strontianite (SrCO3) (Pnma), electrons by r²SCAN+SOC => S at carrier concentration 1e+18 cm⁻³ and T = 300 K -494 μV K⁻¹, S at carrier concentration 1e+19 cm⁻³ and T = 300 K -298 μV K⁻¹, S at carrier concentration 1e+20 cm⁻³ and T = 300 K -123 μV K⁻¹, S at carrier concentration 1e+21 cm⁻³ and T = 300 K -30 μV K⁻¹
Cu3PSe2S2 (Pmn21), holes by HSE06+SOC => S at carrier concentration 1e+18 cm⁻³ and T = 300 K 505 μV K⁻¹, S at carrier concentration 1e+19 cm⁻³ and T = 300 K 311 μV K⁻¹, S at carrier concentration 1e+20 cm⁻³ and T = 300 K 150 μV K⁻¹, S at carrier concentration 1e+21 cm⁻³ and T = 300 K 52 μV K⁻¹
Sc2SiO5 (I41/amd), electrons by HSE06+SOC => S at carrier concentration 1e+18 cm⁻³ and T = 300 K -458 μV K⁻¹, S at carrier concentration 1e+19 cm⁻³ and T = 300 K -263 μV K⁻¹, S at carrier concentration 1e+20 cm⁻³ and T = 300 K -99 μV K⁻¹, S at carrier concentration 1e+21 cm⁻³ and T = 300 K -24 μV K⁻¹
Ba(NH3)(BH4)2 (Pnma, #62), valence-band holes by r²SCAN+SOC (remark: The holes are so heavy that they may hop rather than move in bands, which the calculation assumes) => S at carrier concentration 1e+18 cm⁻³ and T = 300 K 768 μV K⁻¹, S at carrier concentration 1e+19 cm⁻³ and T = 300 K 569 μV K⁻¹, S at carrier concentration 1e+20 cm⁻³ and T = 300 K 371 μV K⁻¹, S at carrier concentration 1e+21 cm⁻³ and T = 300 K 168 μV K⁻¹
MgZn2TeO6 (C2/c, #15), valence-band holes by HSE06+SOC => S at carrier concentration 1e+18 cm⁻³ and T = 300 K 774 μV K⁻¹, S at carrier concentration 1e+19 cm⁻³ and T = 300 K 576 μV K⁻¹, S at carrier concentration 1e+20 cm⁻³ and T = 300 K 378 μV K⁻¹, S at carrier concentration 1e+21 cm⁻³ and T = 300 K 181 μV K⁻¹
KSbP2S6 (P21), holes by r²SCAN+SOC => S at carrier concentration 1e+18 cm⁻³ and T = 300 K 569 μV K⁻¹, S at carrier concentration 1e+19 cm⁻³ and T = 300 K 372 μV K⁻¹, S at carrier concentration 1e+20 cm⁻³ and T = 300 K 193 μV K⁻¹, S at carrier concentration 1e+21 cm⁻³ and T = 300 K 93 μV K⁻¹
La2CuSbS5 (Ima2, #46), valence-band holes by r²SCAN+SOC => S at carrier concentration 1e+18 cm⁻³ and T = 300 K 685 μV K⁻¹, S at carrier concentration 1e+19 cm⁻³ and T = 300 K 487 μV K⁻¹, S at carrier concentration 1e+20 cm⁻³ and T = 300 K 296 μV K⁻¹, S at carrier concentration 1e+21 cm⁻³ and T = 300 K 130 μV K⁻¹
HfTi2O6 (C2/m, #12), valence-band holes by r²SCAN+SOC => S at carrier concentration 1e+18 cm⁻³ and T = 300 K 645 μV K⁻¹, S at carrier concentration 1e+19 cm⁻³ and T = 300 K 450 μV K⁻¹, S at carrier concentration 1e+20 cm⁻³ and T = 300 K 281 μV K⁻¹, S at carrier concentration 1e+21 cm⁻³ and T = 300 K 167 μV K⁻¹
Sb2S3 (P2_1/c, #14), valence-band holes by HSE06+SOC => S at carrier concentration 1e+18 cm⁻³ and T = 300 K 586 μV K⁻¹, S at carrier concentration 1e+19 cm⁻³ and T = 300 K 390 μV K⁻¹, S at carrier concentration 1e+20 cm⁻³ and T = 300 K 206 μV K⁻¹, S at carrier concentration 1e+21 cm⁻³ and T = 300 K 69 μV K⁻¹
YZn3N3 (P6_3/mmc, #194), electron transport by HSE06+SOC => S at carrier concentration 1e+18 cm⁻³ and T = 300 K -285 μV K⁻¹, S at carrier concentration 1e+19 cm⁻³ and T = 300 K -113 μV K⁻¹, S at carrier concentration 1e+20 cm⁻³ and T = 300 K -33 μV K⁻¹
Ca4Mg[B4O6(OH)6](CO3)2 (C2/m, #12), valence-band holes by r²SCAN+SOC (remark: The holes are so heavy that they may hop rather than move in bands, which the calculation assumes) => S at carrier concentration 1e+18 cm⁻³ and T = 300 K 697 μV K⁻¹, S at carrier concentration 1e+19 cm⁻³ and T = 300 K 499 μV K⁻¹, S at carrier concentration 1e+20 cm⁻³ and T = 300 K 300 μV K⁻¹, S at carrier concentration 1e+21 cm⁻³ and T = 300 K 104 μV K⁻¹
Ba2LuNbO6 (Fm-3m, #225), valence-band holes by r²SCAN+SOC => S at carrier concentration 1e+18 cm⁻³ and T = 300 K 704 μV K⁻¹, S at carrier concentration 1e+19 cm⁻³ and T = 300 K 506 μV K⁻¹, S at carrier concentration 1e+20 cm⁻³ and T = 300 K 312 μV K⁻¹, S at carrier concentration 1e+21 cm⁻³ and T = 300 K 143 μV K⁻¹
CaMg3O4 (Pmmm), electrons by r²SCAN+SOC => S at carrier concentration 1e+18 cm⁻³ and T = 300 K -363 μV K⁻¹, S at carrier concentration 1e+19 cm⁻³ and T = 300 K -177 μV K⁻¹, S at carrier concentration 1e+20 cm⁻³ and T = 300 K -51 μV K⁻¹
Cu2GaAlO4 (P-3m1, #164), valence-band holes by r²SCAN+SOC => S at carrier concentration 1e+18 cm⁻³ and T = 300 K 852 μV K⁻¹, S at carrier concentration 1e+19 cm⁻³ and T = 300 K 654 μV K⁻¹, S at carrier concentration 1e+20 cm⁻³ and T = 300 K 455 μV K⁻¹, S at carrier concentration 1e+21 cm⁻³ and T = 300 K 253 μV K⁻¹
wurtzite-derived Zn2PN3, electron transport by HSE06+SOC => S at carrier concentration 1e+18 cm⁻³ and T = 300 K -356 μV K⁻¹, S at carrier concentration 1e+19 cm⁻³ and T = 300 K -171 μV K⁻¹, S at carrier concentration 1e+20 cm⁻³ and T = 300 K -49 μV K⁻¹
tetradymite-type Bi2Te2Se (R-3m, #166), valence-band holes by r²SCAN+SOC (remark: The undoped crystal's own electrons and holes change the coefficient by 10 μV/K or more up to 10¹⁸ per cm³ at 300 K, up to 10¹⁹ at 600 K and up to 10²⁰ at 900 K, and the second set's often at heavier doping and lower temperature too. Those values, of which some even have their sign reversed, hang on the gap, and on giving electrons and holes the same relaxation time. r2SCAN usually makes a gap too narrow. HSE06 gives these bands a gap of 0.27 eV) => S at carrier concentration 1e+18 cm⁻³ and T = 300 K 463 μV K⁻¹, S at carrier concentration 1e+19 cm⁻³ and T = 300 K 334 μV K⁻¹, S at carrier concentration 1e+20 cm⁻³ and T = 300 K 147 μV K⁻¹, S at carrier concentration 1e+21 cm⁻³ and T = 300 K 33 μV K⁻¹
beta-GaS, electron transport by HSE06+SOC => S at carrier concentration 1e+18 cm⁻³ and T = 300 K -544 μV K⁻¹, S at carrier concentration 1e+19 cm⁻³ and T = 300 K -347 μV K⁻¹, S at carrier concentration 1e+20 cm⁻³ and T = 300 K -161 μV K⁻¹, S at carrier concentration 1e+21 cm⁻³ and T = 300 K -42 μV K⁻¹
Sr3LaP3 (P2_13, #198), valence-band holes by r²SCAN+SOC => S at carrier concentration 1e+18 cm⁻³ and T = 300 K 464 μV K⁻¹, S at carrier concentration 1e+19 cm⁻³ and T = 300 K 272 μV K⁻¹, S at carrier concentration 1e+20 cm⁻³ and T = 300 K 119 μV K⁻¹, S at carrier concentration 1e+21 cm⁻³ and T = 300 K 26 μV K⁻¹
PbB4O7 (Pmn21), holes by r²SCAN+SOC => S at carrier concentration 1e+18 cm⁻³ and T = 300 K 578 μV K⁻¹, S at carrier concentration 1e+19 cm⁻³ and T = 300 K 381 μV K⁻¹, S at carrier concentration 1e+20 cm⁻³ and T = 300 K 195 μV K⁻¹, S at carrier concentration 1e+21 cm⁻³ and T = 300 K 62 μV K⁻¹
SrY2O4 (Pnma), electrons by r²SCAN+SOC => S at carrier concentration 1e+18 cm⁻³ and T = 300 K -473 μV K⁻¹, S at carrier concentration 1e+19 cm⁻³ and T = 300 K -278 μV K⁻¹, S at carrier concentration 1e+20 cm⁻³ and T = 300 K -111 μV K⁻¹, S at carrier concentration 1e+21 cm⁻³ and T = 300 K -26 μV K⁻¹
CaSc2S4 (Pnma), electrons by HSE06+SOC => S at carrier concentration 1e+18 cm⁻³ and T = 300 K -452 μV K⁻¹, S at carrier concentration 1e+19 cm⁻³ and T = 300 K -258 μV K⁻¹, S at carrier concentration 1e+20 cm⁻³ and T = 300 K -96 μV K⁻¹, S at carrier concentration 1e+21 cm⁻³ and T = 300 K -35 μV K⁻¹
Sr(H2PO2)2 (C2/c, #15), electron transport by r²SCAN+SOC => S at carrier concentration 1e+18 cm⁻³ and T = 300 K -632 μV K⁻¹, S at carrier concentration 1e+19 cm⁻³ and T = 300 K -434 μV K⁻¹, S at carrier concentration 1e+20 cm⁻³ and T = 300 K -243 μV K⁻¹, S at carrier concentration 1e+21 cm⁻³ and T = 300 K -92 μV K⁻¹
HfGeTe (P4/nmm, #129), electron transport by r²SCAN+SOC (remark: The undoped crystal's own electrons and holes change the coefficient by 10 μV/K or more up to 10²¹ per cm³ at 300 K, up to 10²¹ at 600 K and up to 10²¹ at 900 K, and the second set's often at heavier doping and lower temperature too. Those values, of which some even have their sign reversed, hang on the overlap, and on giving electrons and holes the same relaxation time. r2SCAN can close a real gap. HSE06 gives these bands no gap) => S at carrier concentration 1e+20 cm⁻³ and T = 300 K -3 μV K⁻¹, S at carrier concentration 1e+21 cm⁻³ and T = 300 K 1 μV K⁻¹
ThOSe (P4/nmm, #129), valence-band holes by HSE06+SOC => S at carrier concentration 1e+18 cm⁻³ and T = 300 K 374 μV K⁻¹, S at carrier concentration 1e+19 cm⁻³ and T = 300 K 189 μV K⁻¹, S at carrier concentration 1e+20 cm⁻³ and T = 300 K 78 μV K⁻¹, S at carrier concentration 1e+21 cm⁻³ and T = 300 K 27 μV K⁻¹
Li3PrBi2 (P-3m1, #164), valence-band holes by hybrid DFT (HSE06) => S at carrier concentration 1e+18 cm⁻³ and T = 300 K -4 μV K⁻¹, S at carrier concentration 1e+19 cm⁻³ and T = 300 K 36 μV K⁻¹, S at carrier concentration 1e+20 cm⁻³ and T = 300 K 44 μV K⁻¹
WS2 (P-6m2, #187), electron transport by r²SCAN+SOC (remark: The undoped crystal's own electrons and holes change the coefficient by 10 μV/K or more up to 10¹⁸ per cm³ at 900 K, and the second set's often at heavier doping and lower temperature too. Those values hang on the gap, and on giving electrons and holes the same relaxation time. r2SCAN usually makes a gap too narrow. HSE06 gives these bands a gap of 1.59 eV) => S at carrier concentration 1e+18 cm⁻³ and T = 300 K -564 μV K⁻¹, S at carrier concentration 1e+19 cm⁻³ and T = 300 K -369 μV K⁻¹, S at carrier concentration 1e+20 cm⁻³ and T = 300 K -192 μV K⁻¹, S at carrier concentration 1e+21 cm⁻³ and T = 300 K -78 μV K⁻¹
CaGaTaO5 (C2/c, #15), electron transport by r²SCAN+SOC => S at carrier concentration 1e+18 cm⁻³ and T = 300 K -489 μV K⁻¹, S at carrier concentration 1e+19 cm⁻³ and T = 300 K -294 μV K⁻¹, S at carrier concentration 1e+20 cm⁻³ and T = 300 K -126 μV K⁻¹, S at carrier concentration 1e+21 cm⁻³ and T = 300 K -65 μV K⁻¹
LaBiO3 (Pnma, #62), valence-band holes by HSE06+SOC => S at carrier concentration 1e+18 cm⁻³ and T = 300 K 524 μV K⁻¹, S at carrier concentration 1e+19 cm⁻³ and T = 300 K 327 μV K⁻¹, S at carrier concentration 1e+20 cm⁻³ and T = 300 K 147 μV K⁻¹, S at carrier concentration 1e+21 cm⁻³ and T = 300 K 39 μV K⁻¹
InS (P6_3/mmc, #194), valence-band holes by r²SCAN+SOC => S at carrier concentration 1e+18 cm⁻³ and T = 300 K 468 μV K⁻¹, S at carrier concentration 1e+19 cm⁻³ and T = 300 K 273 μV K⁻¹, S at carrier concentration 1e+20 cm⁻³ and T = 300 K 105 μV K⁻¹
Sr4PdO6 (R-3c, #167), electron transport by HSE06+SOC => S at carrier concentration 1e+18 cm⁻³ and T = 300 K -732 μV K⁻¹, S at carrier concentration 1e+19 cm⁻³ and T = 300 K -534 μV K⁻¹, S at carrier concentration 1e+20 cm⁻³ and T = 300 K -338 μV K⁻¹, S at carrier concentration 1e+21 cm⁻³ and T = 300 K -153 μV K⁻¹
LiSiBO4 (I-4, #82), valence-band holes by r²SCAN+SOC => S at carrier concentration 1e+18 cm⁻³ and T = 300 K 760 μV K⁻¹, S at carrier concentration 1e+19 cm⁻³ and T = 300 K 562 μV K⁻¹, S at carrier concentration 1e+20 cm⁻³ and T = 300 K 366 μV K⁻¹, S at carrier concentration 1e+21 cm⁻³ and T = 300 K 187 μV K⁻¹
SrAg2O2 (I4_1/amd, #141), electron transport by r²SCAN+SOC => S at carrier concentration 1e+18 cm⁻³ and T = 300 K -518 μV K⁻¹, S at carrier concentration 1e+19 cm⁻³ and T = 300 K -321 μV K⁻¹, S at carrier concentration 1e+20 cm⁻³ and T = 300 K -136 μV K⁻¹, S at carrier concentration 1e+21 cm⁻³ and T = 300 K -27 μV K⁻¹